Simulation summary

formula; symmetry; system; method; remark; result
CdZnTe2; I-42d; Sm_Cd, at the defect's most favorable μ limit; r2SCAN+rVV10 with HSE06 band edges; -; "defect formation energy of the +1 charge state for E_F at the valence band edge 0.40 eV; defect formation energy of the 0 charge state for E_F at the valence band edge 2.26 eV; defect formation energy of the -1 charge state for E_F at the valence band edge 4.17 eV"
Pb2ZrTiO6; R3m; Ni_Ti, at the defect's most favorable μ limit; r2SCAN with HSE06 band edges; -; defect formation energy of the -4 charge state for E_F at the valence band edge 11.01 eV
CdZnSe2; P-4m2; F_Se, at the defect's most favorable μ limit; r2SCAN+rVV10 with HSE06 band edges; -; "defect formation energy of the +1 charge state for E_F at the valence band edge 0.16 eV; defect formation energy of the 0 charge state for E_F at the valence band edge 1.71 eV; defect formation energy of the -1 charge state for E_F at the valence band edge 2.93 eV"
Tm2Ti2O7; Fd-3m; Mn on Ti's site, in the growth that favours it most; r2SCAN with HSE06 band edges; further charges may be stable; defect formation energy of the -2 charge state for E_F at the valence band edge 6.21 eV
Cd4ZnSe5; R3m; In on Cd's site, site 3a at 0 0 0.4, in the growth that favours it most; r2SCAN+rVV10 with HSE06 band edges; -; "defect formation energy of the +1 charge state for E_F at the valence band edge -1.22 eV; defect formation energy of the 0 charge state for E_F at the valence band edge 0.34 eV"
boron subarsenide (B6As); -; V_B, Wyckoff site 18h, x = 0.1, y = 0.9, z = 0.38, growth conditions giving the lowest defect formation energy; r2SCAN with HSE06 band edges; further charges may be stable; "defect formation energy of the +3 charge state for E_F at the valence band edge 3.62 eV; defect formation energy of the +2 charge state for E_F at the valence band edge 3.21 eV; defect formation energy of the +1 charge state for E_F at the valence band edge 3.42 eV; defect formation energy of the 0 charge state for E_F at the valence band edge 4.75 eV; defect formation energy of the -1 charge state for E_F at the valence band edge 6.80 eV; defect formation energy of the -2 charge state for E_F at the valence band edge 9.70 eV"
K2Mg2AsP; P4mm; P_As, at the defect's most favorable μ limit; r2SCAN+rVV10 with HSE06 band edges; -; defect formation energy of the 0 charge state for E_F at the valence band edge 0.02 eV
BaAl(BO3)F2; P-62c; V_O, at the defect's most favorable μ limit; r2SCAN with HSE06 band edges; further charges may be stable; "defect formation energy of the +2 charge state for E_F at the valence band edge -5.78 eV; defect formation energy of the +1 charge state for E_F at the valence band edge -1.61 eV; defect formation energy of the 0 charge state for E_F at the valence band edge 2.01 eV; defect formation energy of the -1 charge state for E_F at the valence band edge 9.52 eV; defect formation energy of the -2 charge state for E_F at the valence band edge 17.39 eV"
MgZn2O3; Imm2; V_Zn, at the defect's most favorable μ limit; r2SCAN with HSE06 band edges; -; "defect formation energy of the +2 charge state for E_F at the valence band edge 4.40 eV; defect formation energy of the -1 charge state for E_F at the valence band edge 5.45 eV; defect formation energy of the -2 charge state for E_F at the valence band edge 7.66 eV"
In6Se7; P21/m; I_Se, 2e site, x = 0.16, y = 0.25, z = 0.49, in the growth limit that most favours the defect; r2SCAN+rVV10 with HSE06 band edges; further charges may be stable; "defect formation energy of the +1 charge state for E_F at the valence band edge 0.67 eV; defect formation energy of the 0 charge state for E_F at the valence band edge 0.97 eV"
YAg2GaS4; P1; V_Ag, 1a site at x = 0.22, y = 0.94, z = 0.44, growth conditions giving the lowest defect formation energy; r2SCAN with HSE06 band edges; further charges may be stable; "defect formation energy of the +1 charge state for E_F at the valence band edge 1.02 eV; defect formation energy of the 0 charge state for E_F at the valence band edge 0.44 eV; defect formation energy of the -1 charge state for E_F at the valence band edge 1.00 eV"
SrAl2Se4; Cccm; Si_Al, at the defect's most favorable μ limit; r2SCAN+rVV10 with HSE06 band edges; further charges may be stable; "defect formation energy of the +1 charge state for E_F at the valence band edge -1.42 eV; defect formation energy of the 0 charge state for E_F at the valence band edge 1.41 eV; defect formation energy of the -1 charge state for E_F at the valence band edge 4.29 eV; defect formation energy of the -2 charge state for E_F at the valence band edge 8.14 eV; defect formation energy of the -3 charge state for E_F at the valence band edge 11.80 eV"
GaAlO3; Pna21; F_O, 4a site at x = 0.15, y = 0.83, z = 0.82, growth conditions giving the lowest defect formation energy; r2SCAN with HSE06 band edges; -; "defect formation energy of the +1 charge state for E_F at the valence band edge -3.24 eV; defect formation energy of the 0 charge state for E_F at the valence band edge 2.02 eV"
CsTeSe3; P21/c; S on Se's site, site 4e at 0.12 0.6 0.47, in the growth that favours it most; r2SCAN+rVV10 with HSE06 band edges; further charges may be stable; "defect formation energy of the +2 charge state for E_F at the valence band edge 1.00 eV; defect formation energy of the 0 charge state for E_F at the valence band edge 0.05 eV; defect formation energy of the -2 charge state for E_F at the valence band edge 1.84 eV"
Cu3In2GaSe6; C2; V_Ga, at the defect's most favorable μ limit; r2SCAN with HSE06 band edges; -; "defect formation energy of the -1 charge state for E_F at the valence band edge 2.55 eV; defect formation energy of the -2 charge state for E_F at the valence band edge 2.89 eV; defect formation energy of the -3 charge state for E_F at the valence band edge 3.49 eV"
post-titanite CaGe2O5; -; N_O, Wyckoff site 4h, x = 0.16, y = 0.07, z = 0.5, growth conditions giving the lowest defect formation energy; r2SCAN with HSE06 band edges; further charges may be stable; "defect formation energy of the 0 charge state for E_F at the valence band edge 2.41 eV; defect formation energy of the -1 charge state for E_F at the valence band edge 5.03 eV"